Simulation summary

Within r²SCAN+rVV10, TlNdS2 (Fd-3m) (remark: 4f moments left out) is found to have a magnetization M of 0.00 μB per atom. Ti4Nb9 (I4/m) was studied in GGA-PBEsol, where its magnetization M equals 0.00 μB per atom. Within r²SCAN+rVV10, GdZnON (R-3m) is found to have a magnetization M of 0.00 μB per atom. half-Heusler HfPtSn was studied in r²SCAN+rVV10, where its magnetization M equals 0.00 μB per atom. Within r²SCAN+rVV10, Lu4I5Cl7 (C2) is found to have a magnetization M of 0.00 μB per atom. Within r²SCAN+rVV10, YBiCl6 (P-6) is found to have a magnetization M of 0.00 μB per atom. Within r²SCAN, Li2MgPtSi (R3m) is found to have a magnetization M of 0.00 μB per atom. Within GGA-PBE, Pd4Al (I4/m) is found to have a magnetization M of 0.00 μB per atom. PdSe2I6 (P-1) was studied in r²SCAN+rVV10, where its magnetization M equals 0.00 μB per atom. Within r²SCAN+rVV10, PbSc2O4 (Cmcm) is found to have a magnetization M of 0.00 μB per atom. Within r²SCAN, ordered EuBeAs0.5P0.5 (P-6m2) is found to have a magnetization M of 2.49 μB per atom. Within r²SCAN, ordered K0.5Li0.5BeH3 (I4/mmm) is found to have a magnetization M of 0.00 μB per atom.